DFT results

With Boltzmann equation in PET-MAD, on a structure that the potential relaxed and DFT didn't, we obtain for trigonal Mg5ZnSb3As (P3m1) (temperature: 300) an average κL at 300 K (MLIP, BTE) of 0.70 W/m-K, a lattice thermal conductivity along the most conductive direction at 300 K from the Boltzmann transport equation with a machine-learned potential of 0.71 W/m-K, a smallest principal value of the MLIP-based BTE lattice thermal conductivity tensor at 300 K of 0.67 W/m-K, an anisotropy factor κ_lat(max)/κ_lat(min) at T = 300 K from the BTE with MLIP force constants of 1.07, an isotropic average of κl at 300 K in the absence of isotopic disorder (MLFF-based Boltzmann transport calculation) of 0.71 W/m-K and an average phonon linewidth-to-frequency ratio at 300 K from the Boltzmann transport equation with a machine-learned interatomic potential of 7.69 %.

Calculations on monoclinic Ag2Ni2Mn3FePd2(PO4)6 (C2) (temperature: 300) with Boltzmann equation in PET-OMat, on a structure that the potential relaxed and DFT didn't (remark: without scattering by spins) yield an average κL at 300 K (MLIP, BTE) of 1.11 W/m-K, a lattice thermal conductivity along the most conductive direction at 300 K from the Boltzmann transport equation with a machine-learned potential of 1.28 W/m-K, a smallest principal value of the MLIP-based BTE lattice thermal conductivity tensor at 300 K of 0.95 W/m-K, an anisotropy factor κ_lat(max)/κ_lat(min) at T = 300 K from the BTE with MLIP force constants of 1.35, an isotropic average of κl at 300 K in the absence of isotopic disorder (MLFF-based Boltzmann transport calculation) of 1.11 W/m-K and an aa component of the lattice thermal conductivity tensor at 300 K (phonon Boltzmann equation, ML interatomic potential) of 1.25 W/m-K.